- C13H14O5 [P21, #4]: r2SCAN+rVV10 unit cell volume (64 atoms) 604.2 Å³
- Ca2Pd12Ge7 [P-6, #174]: DFT-r2SCAN unit cell volume 347.1 Å³, number of formula units Z 1
- VCuAl [P4/nmm, #129]: DFT-r2SCAN unit cell volume 79.32 Å³, number of formula units Z 2
- 2H-copper aluminum oxide: r2SCAN+rVV10 unit cell volume 78.56 Å³, number of atoms in the cell 8
- witherite (barium carbonate) [Pnma, #62]: r2SCAN+D4 unit cell volume (20 atoms) 301.8 Å³
- Co6ZnGaSn4 [P6/mmm]: DFT-PBEsol unit cell volume (12 atoms) 188.8 Å³, volume per atom 15.73 Å³
- CaClAt [P4/nmm, #129]: PET-MAD-S 1.6+D3(BJ) (machine-learned potential) unit cell volume 180.9 Å³, number of atoms in the cell 6
- CaAl2ZrO6 [R32]: DFT-r2SCAN unit cell volume (hexagonal axes) 294.7 Å³, number of atoms in the cell 30
- KYSe2 [P-3m1, #164]: rev-vdW-DF2 unit cell volume (Z = 1) 116.7 Å³
- Na6ZnAl2 [C2/m]: SevenNet-l3i5 (machine-learned potential) unit cell volume 498.7 Å³, number of formula units Z 2
- K2TlCl3 [Immm]: AM05 unit cell volume (Z = 2) 389.1 Å³
- Cs4ThO4 [P42/nmc, #137]: DFT-r2SCAN unit cell volume (18 atoms) 491.2 Å³
- Zr4GaAlC2 [P-6m2, #187]: SevenNet-0 (machine-learned potential) unit cell volume 140.0 Å³, number of formula units Z 1, volume per atom 17.50 Å³
- Si7As5 [P2/m]: DFT-r2SCAN unit cell volume (Z = 4) 1147 Å³
- IBr4 [P1, #1]: r2SCAN+rVV10 unit cell volume (10 atoms) 354.8 Å³, volume per atom 35.48 Å³
- lithium molybdenum selenide (LiMo3Se3) [P-3, #147]: r2SCAN+rVV10 unit cell volume 282.4 Å³, number of formula units Z 2, volume per atom 20.17 Å³
- RbFeZr2O6 [Amm2, #38]: PET-OMat-S (machine-learned potential) (remark: not the ground state) unit cell volume 293.4 Å³, number of formula units Z 2
- NbW2Al [Fm-3m, #225]: SevenNet-l3i5 (machine-learned potential) unit cell volume (Z = 4) 260.9 Å³, volume per atom 16.31 Å³
- SiGe [Fm-3m]: DFT-r2SCAN unit cell volume 140.6 Å³, number of formula units Z 4
- Sr2Si5N8 [Pmn21, #31]: DFT-r2SCAN unit cell volume (30 atoms) 363.9 Å³
- Mo12NiSi3 [Pmmm, #47]: r2SCAN+rVV10 unit cell volume 230.7 Å³, number of formula units Z 1
- Ga4SnSb2Te [I-42m, #121]: PET-OMat-S (machine-learned potential) unit cell volume 491.4 Å³, number of formula units Z 2
- Pd7Ag [Fm-3m]: DFT-r2SCAN unit cell volume (Z = 4) 485.4 Å³
- CsKCa2F6 [R32, #155]: r2SCAN0 unit cell volume (hexagonal axes, 30 atoms) 525.9 Å³